Simulation summary

## La3YO6 (R-3, #148), (14-50) surface plane, outermost layer O, subsurface LaO
r2SCAN results
outer atoms move out from slab middle (O): -0.24 Å